Q: What does r2SCAN+U give for bunsenite (nickel oxide)?
A: The net spin moment is 0.00 μB/atom.

Task: estimate the DFT-r2SCAN result for tetragonal ZrTi2PdN (zirconium titanium palladium nitride) (P4/mmm, tetragonal).
Answer: bulk elastic modulus 184 GPa

Task: estimate the HSE06 + SOC result for p-type transport in PbSb2O6-type calcium metaantimonate (remark: The holes are so heavy that they may hop rather than move in bands, which the calculation assumes).
Answer: Seebeck coefficient α for a doping density of 1e+18/cm³ at room temperature 761 μV/K, Seebeck coefficient α for a doping density of 1e+19/cm³ at room temperature 563 μV/K, Seebeck coefficient α for a doping density of 1e+20/cm³ at room temperature 367 μV/K and Seebeck coefficient α for a doping density of 1e+21/cm³ at room temperature 190 μV/K

Q: What does DFT-r2SCAN give for tetragonal ordered TiPdCuIn0.5Al0.5 (P-4m2, tetragonal)?
A: The atomic volume is 15.0 Å^3/atom.

Task: estimate the DFT-r2SCAN result for orthorhombic NbB4 (niobium boride) (Immm, orthorhombic).
Answer: formation energy -0.09 eV per atom

Q: What does r2SCAN+rVV10 give for SrCa2Sn3Te6 (C2/m)?
A: The Sr-site Vzz is 0.90 ×10²¹ V/m², the Sr-site field-gradient asymmetry parameter is 0.74, the magnitude of the Sr quadrupole coupling constant is 6.64 MHz, the highest Sr NQR frequency is 1.06 MHz, the Ca-site Vzz is -0.37 ×10²¹ V/m² and the Ca-site field-gradient asymmetry parameter is 0.08.

Q: What does HSEsol+SOC give for a neutral V_{Ba} center (site 2 of 2) in monoclinic Ba3Zn4Ge2 (barium zinc germanide) (C2/m, monoclinic) (simulation box of 27 atoms)?
A: The electronic DOS in a window of about ±0.4 eV centered on the Fermi energy is 0.424 states/eV per atom.

Task: estimate the r2SCAN+rVV10 with HSE06 band edges result for C2/m Ni3Sn4(001) on P42/nmc ZrO2(100) (remark: this method failed a lab check: a barrier's change between two metals on one substrate).
Answer: n-type barrier height 1.75 eV and p-type barrier height 3.94 eV

Task: estimate the DFT-r2SCAN result for triclinic CsPuRuO6 (cesium plutonium ruthenium oxide) (P-1, triclinic).
Answer: hull distance 36 meV atom⁻¹, cohesive energy of the solid 5.01 eV per atom, ρ 6.45 g cm⁻³ and formation energy E_f calculated with spin–orbit coupling (SOC) -2.037 eV per atom

Q: What does DFT-r2SCAN give for orthorhombic Zn2PN3 (Cmc21, orthorhombic)?
A: The N a-axis RMS displacement at 298 K is 0.064 Å, the RMS atomic displacement (N, b axis, 298 K) is 0.063 Å and the rms vibrational amplitude of nitrogen in the c direction at 298 K is 0.064 Å.

Task: estimate the DFT-HSE06 result for monoclinic PSe2 (C2/m, monoclinic).
Answer: calculated band gap energy Eg of the free-standing monolayer 1.24 eV

Q: What does optB88-vdW give for rhombohedral ordered MgS0.2Se0.2Te0.6 (R3m, rhombohedral) (uniaxially strained by -1.2% along [1-100])?
A: The calculated electronic band gap is 1.78 eV.

Q: What does DFT-HSE06 give for a (110)-oriented surface of tetragonal WVO4 (tungsten vanadium oxide) (I41md, tetragonal) (9.4 Å thin film) (remark: doubtful)?
A: The calculated electronic band gap is 0.92 eV.

Task: estimate the DFT-r2SCAN result for tetragonal Mn2Pd9Au intermetallic (P4/mmm, tetragonal).
Answer: formation energy -0.27 eV per atom

Q: What does DFT-r2SCAN give for cubic TiNi4Ir intermetallic (F-43m, cubic)?
A: The on-site magnetic moment m_Ti is -0.28 μB, the on-site magnetic moment m_Ni is 0.46 μB and the on-site magnetic moment m_Ir is 0.36 μB.

Task: estimate the DFT-r2SCAN result for ScCo2Al10 (Cmcm).
Answer: Sc-site Vzz 1.25 ×10²¹ V/m², Sc-site field-gradient asymmetry parameter 0.58, magnitude of the Sc quadrupole coupling constant 6.67 MHz, highest Sc NQR frequency 1.38 MHz, Co-site Vzz 0.83 ×10²¹ V/m² and Co-site field-gradient asymmetry parameter 0.59

Task: estimate the DFT-r2SCAN result for tetragonal Pu2TcAu intermetallic (P4/mmm, tetragonal).
Answer: magnetisation μ0M 1.36 T and spin polarization at the Fermi level 75 %

Q: What does r2SCAN with HSE06 band edges give for a C_{O} center in trigonal Na14Cd2O9 (sodium cadmium oxide) (P-3, trigonal) (at (0.04, 0.69, 0.66), Wyckoff 6g, synthesis conditions most conducive to this defect) (remark: further charges may be stable)?
A: The formation energy (charge +2, Fermi level at VBM) is 1.73 eV, the formation energy (charge +1, Fermi level at VBM) is 3.90 eV, the formation energy (charge 0, Fermi level at VBM) is 6.25 eV and the formation energy (charge -1, Fermi level at VBM) is 9.29 eV.

Task: estimate the DFT-HSE06 result for orthorhombic cesium tungstate(001) (Pnma, orthorhombic) (top layer O, then CsWO, from the bulk band edges).
Answer: surface ionisation energy 7.81 eV

Task: estimate the DFT-r2SCAN result for orthorhombic MgCoCu intermetallic (Imma, orthorhombic).
Answer: shear modulus 45 GPa

Task: estimate the r2SCAN with HSE06 band edges result for Tm on Cu's site in Cu2ZnSiS4 (Pmn21) (in the growth that favours it most).
Answer: formation energy (charge +2, Fermi level at VBM) 0.88 eV, formation energy (charge +1, Fermi level at VBM) 2.59 eV, formation energy (charge 0, Fermi level at VBM) 4.05 eV, formation energy (charge -1, Fermi level at VBM) 6.81 eV and formation energy (charge -2, Fermi level at VBM) 9.12 eV

Q: What does r2SCAN+rVV10 shifted to the HSE06 gap give for Sr8N4S (F-43m)?
A: The refractive index in the long-wavelength limit is 2.87, the high-frequency dielectric constant is 8.22, the index of refraction at 589 nm is 1.91, the absorption threshold for vertical transitions at α = 1 μm⁻¹ is 1.06 eV, the calculated E_onset − Eg is 0.00 eV and the absorption threshold for vertical transitions at α = 10 μm⁻¹ is 1.12 eV.

Task: estimate the DFT-r2SCAN result for trigonal Rb3Eu(PO4)2 (P-3m1, trigonal).
Answer: electron band mass 10.00 m₀

Q: What does r2SCAN+rVV10 shifted to the HSE06 gap give for monoclinic C10H6N2O6Re2 (P21/m, monoclinic)?
A: The absorption threshold for vertical transitions at α = 1 μm⁻¹ is 2.86 eV, the calculated E_onset − Eg is 0.02 eV, the absorption threshold for vertical transitions at α = 10 μm⁻¹ is 3.15 eV, the absorption coefficient at 589 nm from direct transitions is 0.00 per μm and the ideal solar cell efficiency for a 0.5 μm thick absorber with direct absorption only is 5.0 %.